DFT (r2SCAN) run on V2Al5Ge5 [Cmcm] (remark: metallic, and in good metals electrons carry most of the heat) finished: Pugh ratio (K/G) = 1.46, longitudinal wave speed c_L = 6.30 km s⁻¹, speed of sound (transverse waves) = 3.77 km s⁻¹, Debye-averaged speed of sound = 4.17 km s⁻¹, Θ_D = 489 K, κ_ph,min = 1.2 W/m-K
DFT (r2SCAN) run on Mn₈N [I4/mmm, No. 139], (110) slab, Mn-terminated, with 2 Mn beneath and, on the other side, Mn₄N-terminated, with Mn beneath finished: average surface energy = 1.40 J/m², half the trace of the mean surface stress tensor (tensile positive) = 0.7 N/m
BEEF-vdW run on paratellurite (TeO₂) finished: unit-cell parameter a = 5.019 Å, lattice parameter c = 7.715 Å [lab value: a = 4.8 Å (tetragonal)]
r²SCAN with HSE06 band edges run on La₂O₂Te [I4/mmm, No. 139], substitutional Zr on the La site finished: zero-phonon energy for hole capture at a centre of charge 0 = 1.82 eV, relaxation energy E_rel (hole capture, initial charge 0) = 0.46 eV, average phonon energy ⟨ħω⟩ for hole trapping at a defect of charge 0 = 47 meV, lower bound on the electron–phonon coupling strength (Huang–Rhys S) for hole capture at defect charge 0 = 9.9, classical hole capture barrier (q = 0) = 1.01 eV, PL band maximum ħω_max for radiative capture of a VBM hole in charge state 0 = 1.36 eV
DFT (PBEsol) run on CsCd₄Bi₃ [P4/mmm, No. 123] (remark: doubtful: it relaxed to a cell whose proportions differ from the given one's by over 8%) finished: volume = 32 A^3/atom
PBEsol+D3(BJ) run on Na₂TlBiI₄Br₂ [P1, No. 1] (remark: doubtful: it includes the strain energy of another functional's geometry) finished: E_f = -1.2 eV atom⁻¹
hybrid DFT (HSE06) run on 8H hexagonal perovskite Ba₂CrTaO₆ finished: theoretical bandgap = 3.9 eV
DFT (r2SCAN) run on Zr₂CS [R3m, No. 160] finished: real permittivity ε′ at 633 nm = 2.5, imaginary dielectric function ε_2(633 nm) = 13
DFT (r2SCAN) run on Al₂Ge₂O₇ [P2/m, No. 10] finished: crystallographic density D_x = 4.88 g/cm^3, decomposition energy ΔE_d (compound minus competing phases) = 20 meV/atom, cohesive energy E_c = 5.65 eV atom⁻¹
hybrid DFT (HSE06) run on Sm₄O₄Se₃ [Amm2, No. 38], electron carriers finished: maximum PF/τ at 300 K with a Seebeck coefficient of at least 100 μV/K in magnitude = 15 ×10¹⁰ W/(m K² s)
r²SCAN+rVV10 with HSE06 band edges run on PtS₂ [R3̄m, No. 166], H interstitial, in the growth that favours it most finished: formation energy at the VBM for charge state +1 = 0.39 eV, formation energy at the VBM for charge state 0 = 1.47 eV, formation energy at the VBM for charge state -1 = 2.89 eV
r²SCAN+rVV10 run on AgMgSnSe₄ [Imma, No. 74] finished: V_zz at the Ag nucleus = 4.39 ×10²¹ V/m², η of the EFG at Ag = 0.90, V_zz at the Mg nucleus = 0.53 ×10²¹ V/m², η of the EFG at Mg = 0.46, size of the Mg NMR quadrupolar coupling C_Q = 2.53 MHz, highest Mg NQR frequency = 0.732 MHz
rev-vdW-DF2 run on Zr₄O [Pm3̄m, No. 221] finished: D(E) averaged from about 0.2 eV below to about 0.2 eV above E_F = 0.749 states/eV per atom
DFT (r2SCAN) run on Ca₂ScRh₇P₃ [I4̄m2, No. 119] finished: unscreened Drude plasma energy = 3.25 eV, unscreened plasma energy (minimum over polarisation directions) = 1.93 eV, lowest plasmon energy = 13.72 eV, Q_LSP (−ε′/ε″) at 633 nm = 0.30, solar absorptance of an opaque sample = 40 %, visible light transmittance of a 10 nm film = 27 %
DFT (r2SCAN) run on Ca₂RuInN [P4/mmm, No. 123] finished: L* value = 85, color coordinate a* = 0.00, CIELAB b* = 1, C* = 1
PET-MAD-S 1.6 (machine-learned potential) run on KPdF₃ [Pm3̄m, No. 221] finished: E_f = -2.1 eV atom⁻¹
rVV10 run on MnCoTe2 [P-4m2], sheet, 1 layer finished: energy of cleavage = 0.6 J/m²
DFT (r2SCAN) run on AuP₂O₆ [C2/c, No. 15] (remark: elastically unstable) finished: second-order elastic constant C11 = 39.7 GPa, second-order elastic constant C12 = 23.1 GPa, second-order elastic constant C13 = 23.4 GPa, second-order elastic constant C22 = 59.5 GPa, second-order elastic constant C23 = 24.9 GPa, second-order elastic constant C33 = 82.8 GPa
DFT (r2SCAN) run on In4GeTe3 [I4/mmm] finished: E_f = -0.2 eV atom⁻¹
DFT (r2SCAN) run on Li₃AuTl₂ [P4/mmm, No. 123] finished: RMS Fermi velocity v_F,rms = 11.69 10⁵ m/s, ω_p,a = 7.67 eV, ħω_p,b = 7.67 eV, plasma frequency ω_p along c = 6.84 eV
DFT (r2SCAN) run on Ta2CrAl3 [R-3m] finished: mean local plus induced spin moment per Cr atom = 2.9 Bohr magnetons
hybrid DFT (HSE06) run on SrPdTeO₆ [P312, No. 149], (112̄0) slab, terminated by half a plane of O, with half a plane of O and O beneath, from the bulk band edges finished: surface electron affinity = 4.9 eV
DFT (r2SCAN) run on EuNbF₆ [R3̄m, No. 166] finished: d_NN(Nb–F) = 2.00 Å, d_NN(Eu–F) = 2.38 Å
r²SCAN + spin-orbit coupling run on BaCaMgAs₂ [Cmc2₁, No. 36], hole carriers (remark: The undoped crystal's own electrons and holes change the coefficient by 10 μV/K or more up to 10¹⁸ per cm³ at 900 K, and the second set's often at heavier doping and lower temperature too. Those values hang on the gap, and on giving electrons and holes the same relaxation time. r2SCAN usually makes a gap too narrow. HSE06 gives these bands a gap of 1.19 eV) finished: peak thermoelectric power factor per relaxation time at 300 K = 3.6 ×10¹⁰ W/(m K² s), peak thermoelectric power factor per relaxation time at 600 K = 11 ×10¹⁰ W/(m K² s), peak thermoelectric power factor per relaxation time at 900 K = 20 ×10¹⁰ W/(m K² s)